Simulation summary

When Ir1 Li4 O5 (space group I4/m) is calculated with DFT-r2SCAN, the volume of the conventional unit cell (20 atoms) is 172.4 Å³ and the volume per atom is 8.620 Å³.

When NaBP2O7 (space group Cmce) is calculated with r²SCAN+rVV10, the unit cell volume is 1238 Å³ and the number of atoms in the cell is 88.